First-principles data

crystal & space group & theory & unit cell volume [Å³] & number of formula units Z \\
\hline
InGaS2 (indium gallium sulfide) & Cm & HSE06+D3 & 188.9 & 2 \\